CoHfMnZr (F-43m, cubic)
functional: DFT (r2SCAN)
400–700 nm absorption cross section per volume of a sphere in water in the small-particle limit: 11 μm²/μm³
700–1350 nm absorption cross section per volume of a sphere in water in the small-particle limit: 4.3 μm²/μm³